DFT results

| Formula | Space group | Functional | Result |
|---|---|---|---|
| Pt3Ag2Cu2 | C2/m, No. 12 | MACE-MPA-0 (machine-learned potential) | unit-cell volume 214.6 Å³; number of atoms in the cell 14 |
| Ag2AuIn | P4/mmm, No. 123 | LDA | unit cell volume 69.01 Å³; number of formula units Z 1; volume per atom 17.25 Å³ |
| Ge | P42/mnm | PET-MAD-S 1.6+D3(BJ) (machine-learned potential) | unit cell volume (12 atoms) 311.2 Å³; volume per atom 25.93 Å³ |
| BaRuO5 | R-3c, No. 167 | r2SCAN | unit cell volume (hexagonal axes, 126 atoms) 2085 Å³ |